First-principles data

BeZn4S3Te2 (R3m) / r2SCAN meta-GGA / unit cell volume (hexagonal axes, 30 atoms) 660.8 Å³ / volume per atom 22.03 Å³
TiNb2V3Co6 (P6_3mc) / DFT (PBE) / unit-cell volume (Z = 2) 314.4 Å³
Cs3SrSiSe2S2I (P2_1/c) / r2SCAN meta-GGA / unit cell volume 1477 Å³ / number of atoms in the cell 40
Cs2CuF4 (I4/mmm) / DFT-LDA / cell volume 238.8 Å³ / number of formula units Z 2 / volume per atom 17.06 Å³
MnC2N2SeS (Cm) / r²SCAN+rVV10 (remark: not the ground state) / volume of the conventional unit cell (14 atoms) 257.5 Å³
Rh10ZnCd (I4/mmm) / DFT (PBEsol) / volume of the conventional unit cell 333.3 Å³ / number of atoms in the cell 24 / volume per atom 13.89 Å³
KHS (P2_1/m) / rev-vdW-DF2 / unit cell volume 135.7 Å³ / number of formula units Z 2
HfZrSn2Se8 (P-1) / r²SCAN+D3(BJ) / unit-cell volume 316.3 Å³ / number of formula units Z 1
rock salt MgS / PBE+D3(BJ) / unit-cell volume (8 atoms) 136.9 Å³
Cd3Mg2S4Se (R3m) / MACE-MPA-0 (machine-learned potential) / unit cell volume (hexagonal axes) 772.9 Å³ / number of formula units Z 3
Ir3Al4 (C2/m) / DFT (PBE) / cell volume V (14 atoms) 243.6 Å³
FeCoP (P-62m) / r2SCAN meta-GGA / cell volume 96.75 Å³ / number of atoms in the cell 9